Simulation summary

Within LDA, B20 CoGe in P213 is found to have a conventional cell volume (Z = 4) of 92.67 Å³ and a volume per atom of 11.58 Å³. Within PBEsol, stannite Cu2HgGeS4 in I-42m is found to have a unit cell volume (Z = 2) of 311.4 Å³. AlBN$_2$ in P$\bar{6}$m2 was studied in rev-vdW-DF2, where its cell volume V (4 atoms) equals 44.77 Å³. scandium orthoniobate (ScNbO$_4$) in C2/c was studied in SevenNet-0 (machine-learned potential), where its unit cell volume (24 atoms) equals 274.7 Å³. Ge$_4$MoNb in P4/mmm was studied in PBEsol, where its volume of the unit cell (Z = 1) equals 92.25 Å³. C$_3$HfSi$_2$ in Imm2 was studied in mBEEF, where its cell volume V equals 142.5 Å³ and its number of atoms in the cell equals 12. Within PBEsol, Ge$_4$HfN$_8$Si in C2/m is found to have a unit cell volume (Z = 2) of 289.9 Å³. Within r2SCAN, C$_4$Hf$_4$Nb in I4/m is found to have a conventional cell volume of 243.9 Å³ and a number of formula units Z of 2. Within MS-B86bl, MgO$_2$Zn in R3m is found to have a conventional cell volume (hexagonal axes) of 146.9 Å³ and a number of formula units Z of 3. Within r2SCAN, InN$_5$Zr$_4$ in R$\bar{3}$m is found to have a conventional cell volume (hexagonal axes, 30 atoms) of 419.4 Å³. Pb$_2$SeSn$_2$Te$_3$ in R3m was studied in r2SCAN+SOC, where its conventional cell volume (hexagonal axes) equals 782.9 Å³, its number of atoms in the cell equals 24 and its volume per atom equals 32.62 Å³. uranium oxide tribromide (UOBr$_3$) in C2/m was studied in r2SCAN+rVV10, where its unit-cell volume (Z = 4) equals 561.8 Å³. Within r2SCAN, GdAg8Hg16Ga7S32 in P-42m is found to have a cell volume V of 1540 Å³, a number of atoms in the cell of 64 and a volume per atom of 24.07 Å³. Within PBEsol, CaLaS$_2$ in P4/mmm is found to have a cell volume V (Z = 1) of 94.31 Å³ and a volume per atom of 23.58 Å³. Within PBE, Hg$_3$S$_2$Se in Cm is found to have a unit cell volume (Z = 4) of 678.9 Å³. VNbN2 in P-6m2 was studied in MACE-MPA-0 (machine-learned potential), where its conventional cell volume equals 39.46 Å³, its number of formula units Z equals 1 and its volume per atom equals 9.865 Å³. KNO2 in Imm2 was studied in PBEsol, where its volume of the conventional unit cell equals 146.3 Å³, its number of atoms in the cell equals 8 and its volume per atom equals 18.29 Å³. CoMoTi in Ima2 was studied in EAM (force field), where its cell volume equals 177.9 Å³ and its number of formula units Z equals 4. RbTlTe in P213 was studied in r2SCAN+rVV10, where its conventional cell volume equals 512.6 Å³, its number of formula units Z equals 4 and its volume per atom equals 42.72 Å³. CoF$_9$V$_2$ in P$\bar{3}$m1 was studied in r2SCAN, where its volume of the unit cell equals 170.2 Å³ and its number of atoms in the cell equals 12. Cr$_3$MoW$_2$ in Amm2 was studied in PBEsol, where its cell volume (Z = 2) equals 161.6 Å³. ordered Ba$_{0.75}$Ca$_{0.25}$S in Pmma was studied in HSE06, where its unit cell volume (16 atoms) equals 491.3 Å³. Within PET-OMAD-S (machine-learned potential), InAl3N3As in Pm is found to have a cell volume V (Z = 1) of 112.2 Å³. Within PBE, AlB4O6N in F-43m is found to have a unit cell volume of 369.1 Å³ and a number of atoms in the cell of 48.